DFT results

compound & space group & method & mass-specific heat capacity at room temperature [J/(g K)] \\
\hline
inverse spinel zinc orthostannate & P4122 & r2SCAN meta-GGA & 0.443 \\
trigonal zinc(II) sulfide (ZnS) & P3m1 & r2SCAN meta-GGA & 0.465 \\
argutite (germanium oxide) & - & r2SCAN meta-GGA & 0.489 \\
double perovskite Ca2CoWO6 & - & r²SCAN+U & 0.476 \\